Calculated properties

rock-salt ZrN [Fm-3m] / r2SCAN / convex hull distance ΔE<sub>hull</sub> 16 meV/atom / crystal binding energy relative to isolated atoms 7.18 eV/atom / DOS at E<sub>F</sub> 0.32 per eV per atom / bare electronic specific heat coefficient γ 1.54 mJ/(mol K²) / theoretical density 7.25 g/cm³ [measured: cohesive energy 335 kcal/mol, or 7.26 eV per atom, Sommerfeld coefficient 2.66 mJ/(mol K²) (B1, low-temperature specific heat), density 7.09 g/cm³ (cubic, 298 K)]
V<sub>3</sub>AlB<sub>4</sub> [#47] / r2SCAN / convex hull distance ΔE<sub>hull</sub> 53 meV/atom / crystal binding energy relative to isolated atoms 6.01 eV/atom / DOS at E<sub>F</sub> 0.45 per eV per atom / bare electronic specific heat coefficient γ 8.48 mJ/(mol K²) / theoretical density 5.02 g/cm³
TiV5Mo2 [I4/mmm] / r2SCAN / convex hull distance ΔE<sub>hull</sub> 45 meV/atom / crystal binding energy relative to isolated atoms 4.95 eV/atom / DOS at E<sub>F</sub> 1.13 per eV per atom / bare electronic specific heat coefficient γ 21.36 mJ/(mol K²) / theoretical density 7.19 g/cm³
LaFe<sub>2</sub>Sn [#194] / PBEsol+DMFT / γ 67.24 mJ/(mol K²)
Mg<sub>4</sub>Rh<sub>2</sub>GaAl [#187] / r2SCAN / convex hull distance ΔE<sub>hull</sub> 62 meV/atom / crystal binding energy relative to isolated atoms 3.52 eV/atom / DOS at E<sub>F</sub> 0.58 per eV per atom / bare electronic specific heat coefficient γ 10.88 mJ/(mol K²) / theoretical density 4.74 g/cm³
Ba<sub>2</sub>CoCuN [#123] / r2SCAN / convex hull distance ΔE<sub>hull</sub> 83 meV/atom / crystal binding energy relative to isolated atoms 3.77 eV/atom / DOS at E<sub>F</sub> 0.46 per eV per atom / bare electronic specific heat coefficient γ 5.45 mJ/(mol K²) / theoretical density 5.86 g/cm³
Ni2Sn5 [C2/c] / r2SCAN / convex hull distance ΔE<sub>hull</sub> 138 meV/atom / crystal binding energy relative to isolated atoms 3.64 eV/atom / DOS at E<sub>F</sub> 0.39 per eV per atom / bare electronic specific heat coefficient γ 6.51 mJ/(mol K²) / theoretical density 8.16 g/cm³ / formation energy per atom including spin-orbit coupling 0.022 eV/atom
CoP [Pnma] / PBEsol+DMFT / γ 2.954 mJ/(mol K²)
stillwellite-type LaGeBO<sub>5</sub> [#144] / r2SCAN / heat capacity at 50 K and constant volume 22.4 J/(mol K) / heat capacity at 100 K and constant volume 56.8 J/(mol K) / heat capacity at 200 K and constant volume 102.4 J/(mol K) / heat capacity at 298 K and constant volume 132.8 J/(mol K) / heat capacity at 600 K and constant volume 174.4 J/(mol K) / heat capacity at 1000 K and constant volume 189.6 J/(mol K)
V<sub>3</sub>PdCu [#107] / PBEsol+DMFT / γ 11.060 mJ/(mol K²)
Ba<sub>2</sub>NiP<sub>3</sub> [#14] / r2SCAN / convex hull distance ΔE<sub>hull</sub> 44 meV/atom / crystal binding energy relative to isolated atoms 4.16 eV/atom / DOS at E<sub>F</sub> 0.48 per eV per atom / bare electronic specific heat coefficient γ 6.72 mJ/(mol K²) / theoretical density 4.89 g/cm³
chalcopyrite-type LiPN<sub>2</sub> / r2SCAN / S<sub>vib</sub> at 50 K 0.4 J/(mol K) / S<sub>vib</sub> at 100 K 4.4 J/(mol K) / S<sub>vib</sub> at 200 K 20.4 J/(mol K) / S<sub>vib</sub> at 298 K 39.2 J/(mol K) / S<sub>vib</sub> at 600 K 89.2 J/(mol K) / S<sub>vib</sub> at 1000 K 134.4 J/(mol K)
Ti<sub>5</sub>Sn<sub>3</sub> [#193] / r2SCAN, harmonic, at constant volume / lattice specific heat at 298 K in the harmonic approximation (r2SCAN) 185.6 J/(mol K)
TiCo4Pt [F-43m] / PBEsol+DMFT / γ 73.74 mJ/(mol K²)
Ti<sub>2</sub>Ir<sub>2</sub>Zn [#127], on the lattice of Hf2Ir2Zn / PBEsol+DMFT / γ 9.615 mJ/(mol K²)
IrWO<sub>6</sub> [#14] / r2SCAN / convex hull distance ΔE<sub>hull</sub> 113 meV/atom / crystal binding energy relative to isolated atoms 5.42 eV/atom / DOS at E<sub>F</sub> 0.15 per eV per atom / bare electronic specific heat coefficient γ 2.80 mJ/(mol K²) / theoretical density 7.66 g/cm³ / formation energy per atom including spin-orbit coupling -1.410 eV/atom